tetragonal Li₂TiSiO₅ (space group No. 129) by DFT (PBEsol) → cell volume V (Z = 2) 181.4 Å³, volume per atom 10.08 Å³
tetragonal Na₅FCl₄ (space group No. 139) by r2SCAN meta-GGA → cell volume V (20 atoms) 439.4 Å³
tetragonal MgPdCuAu (space group No. 129) by r2SCAN meta-GGA → cell volume V (8 atoms) 120.3 Å³
trigonal SnV₂S₅Te (space group No. 156) by rev-vdW-DF2 → cell volume V (9 atoms) 179.0 Å³
WNbMo4 (space group P-3m1) by DFT (PBEsol) → cell volume V 94.27 Å³, number of formula units Z 1
antiperovskite Na₃TeH by rVV10 → cell volume V 106.6 Å³, number of atoms in the cell 5
tetragonal ZrSe₂ (space group No. 137) by DFT-LDA → cell volume V (6 atoms) 136.0 Å³, volume per atom 22.66 Å³
orthorhombic IrCo₂Al₃ (space group No. 65) by optB86b-vdW → cell volume V 146.8 Å³, number of atoms in the cell 12
rhombohedral CdCl₂ (space group No. 166) by PET-MAD-S 1.6+D3(BJ) (machine-learned potential) → cell volume V (hexagonal axes, Z = 3) 222.1 Å³, volume per atom 24.68 Å³
rhombohedral CdTe (space group No. 160) by Stillinger-Weber (force field) → cell volume V (hexagonal axes) 815.5 Å³, number of formula units Z 12
triclinic SrPbCl₂I₂ (space group No. 2) by rVV10 → cell volume V (12 atoms) 434.0 Å³
stannite Cu₂ZnSiTe₄ (space group No. 121) by r2SCAN meta-GGA → cell volume V 425.3 Å³, number of formula units Z 2, volume per atom 26.58 Å³
monoclinic Y₃AsOS₂ (space group No. 12) by MACE-MPA-0 (machine-learned potential) → cell volume V 619.5 Å³, number of atoms in the cell 28
cubic ZrNH (space group No. 216) by r2SCAN meta-GGA → cell volume V 125.6 Å³, number of atoms in the cell 12
alpha-Ti₃SiC₂ by r2SCAN meta-GGA → cell volume V 144.0 Å³, number of atoms in the cell 12
K3ThSbO6 (space group R-3c) by r2SCAN meta-GGA → cell volume V (hexagonal axes) 1160 Å³, number of atoms in the cell 66
tetragonal TaNbSe₈ (space group No. 89) by r2SCAN meta-GGA → cell volume V 229.2 Å³, number of formula units Z 1, volume per atom 22.92 Å³
rhombohedral Na₂RbRhCl₆ (space group No. 146) by HSE06 hybrid DFT → cell volume V (hexagonal axes, Z = 3) 835.7 Å³
orthorhombic CaF₂ (space group No. 26) by PET-MAD-S 1.6+D3(BJ) (machine-learned potential) → cell volume V 83.54 Å³, number of formula units Z 2, volume per atom 13.92 Å³
tetragonal V₃Ir₂ (space group No. 123) by SOGGA11 → cell volume V 141.6 Å³, number of atoms in the cell 10
triclinic Ba₂₃Sr₆CuO₃₀ (space group No. 1) by PBE0 → cell volume V 1214 Å³, number of atoms in the cell 60, volume per atom 20.23 Å³
tetragonal V₂O(PO₄) by r2SCAN meta-GGA → cell volume V 359.0 Å³, number of formula units Z 4, volume per atom 11.22 Å³
tetragonal Ra₃BaN₄H₄ (space group No. 107) by r2SCAN meta-GGA → cell volume V (24 atoms) 450.7 Å³
beta-acetonitrile (C₂H₃N) by rVV10 → cell volume V (Z = 4) 228.6 Å³
Heusler NbCo2Al (space group Fm-3m) by r2SCAN meta-GGA → cell volume V 208.6 Å³, number of formula units Z 4, volume per atom 13.04 Å³
PbFI (space group P4/nmm) by HSE06 hybrid DFT → cell volume V 175.5 Å³, number of formula units Z 2
rhombohedral Cs₂Pb₂O₃ (space group No. 166) by HSE06 hybrid DFT → cell volume V (hexagonal axes) 582.3 Å³, number of atoms in the cell 21
tetragonal BiOCl (space group No. 129) by optB86b-vdW → cell volume V 112.7 Å³, number of atoms in the cell 6, volume per atom 18.78 Å³
tetragonal Ba₄Hf₃ZrO₁₂ (space group No. 123) by MACE-MPA-0 (machine-learned potential) → cell volume V 300.2 Å³, number of atoms in the cell 20
Y4IrNi3 (space group I4/mmm) by DFT (PBEsol) → cell volume V (32 atoms) 601.2 Å³
TaNbCo (space group P4/nbm) by r2SCAN+rVV10 → cell volume V (24 atoms) 365.5 Å³
orthorhombic MgRhIn (space group No. 47) by r2SCAN meta-GGA → cell volume V (Z = 1) 60.66 Å³